Q: What does r²SCAN give for PbPuF₆ (R3̄m)?
A: The distance to the convex hull is 74 meV atom⁻¹, the E_coh is 4.74 eV atom⁻¹, the crystal density is 4.81 g/cm³ and the spin-orbit-corrected formation energy per atom is -3.293 eV atom⁻¹.

Task: estimate the r2SCAN+rVV10 result for K₂CaCu₂Cl₆ (C2/m).
Answer: distance to the convex hull 54 meV atom⁻¹, E_coh 3.63 eV atom⁻¹ and crystal density 2.66 g/cm³

Task: estimate the r2SCAN+U result for Ra₂ScNpO₆ (Fm3̄m).
Answer: distance to the convex hull 0.0 meV atom⁻¹ and crystal density 8.74 g/cm³

Q: What does r²SCAN give for SrZn(CN₂)₂ (Cmcm)?
A: The distance to the convex hull is 0.0 meV atom⁻¹, the E_coh is 5.28 eV atom⁻¹ and the crystal density is 3.38 g/cm³.

Q: What does r2SCAN+rVV10 give for Ba₃LuYS₆ (R3̄c)?
A: The distance to the convex hull is 0.0 meV atom⁻¹, the E_coh is 5.59 eV atom⁻¹ and the crystal density is 4.86 g/cm³.

Q: What does r2SCAN+rVV10 give for LaSe2I2 (P-1)?
A: The distance to the convex hull is 77 meV atom⁻¹, the E_coh is 3.78 eV atom⁻¹, the crystal density is 4.38 g/cm³ and the spin-orbit-corrected formation energy per atom is -1.269 eV atom⁻¹.

Task: estimate the r2SCAN+U result for Li₃V(PO₄)₂ (P1̄).
Answer: distance to the convex hull 18 meV atom⁻¹ and crystal density 3.22 g/cm³

Q: What does r2SCAN+rVV10 give for Cm₂TeS₂ (P3̄m1)?
A: The distance to the convex hull is 0.0 meV atom⁻¹, the E_coh is 5.44 eV atom⁻¹, the crystal density is 8.27 g/cm³, the net magnetisation is 0.00 μB per formula unit and the spin-orbit-corrected formation energy per atom is -2.019 eV atom⁻¹.

Q: What does r²SCAN give for Fr₂Al₂As₂O₇ (Imm2)?
A: The distance to the convex hull is 0.0 meV atom⁻¹, the crystal density is 5.04 g/cm³ and the spin-orbit-corrected formation energy per atom is -2.290 eV atom⁻¹.

Task: estimate the r²SCAN result for K₄OsO₄ (C2/m).
Answer: distance to the convex hull 11 meV atom⁻¹, E_coh 4.01 eV atom⁻¹, crystal density 3.99 g/cm³ and spin-orbit-corrected formation energy per atom -1.461 eV atom⁻¹

Q: What does r²SCAN give for ordered Zn₂Zr₀.₅Ti₀.₅O₄ (C2/m)?
A: The distance to the convex hull is 76 meV atom⁻¹, the E_coh is 5.16 eV atom⁻¹ and the crystal density is 5.54 g/cm³.

Task: estimate the r²SCAN result for BaSc₂O₄ (Pnma).
Answer: distance to the convex hull 50 meV atom⁻¹, E_coh 6.62 eV atom⁻¹ and crystal density 5.17 g/cm³